First-principles data

| crystal | symmetry | functional | ∂Eg/∂p [meV/GPa] | computed volume deformation potential of the band gap aV [eV] | computed hydrostatic deformation potential of the lowest direct gap (dE/d ln V) [eV] | hydrostatic bulk modulus [GPa] |
|---|---|---|---|---|---|---|
| C7H6ClN5Zn | #9 | r2SCAN+rVV10 | -200 | 3.21 | 3.21 | 16.0 |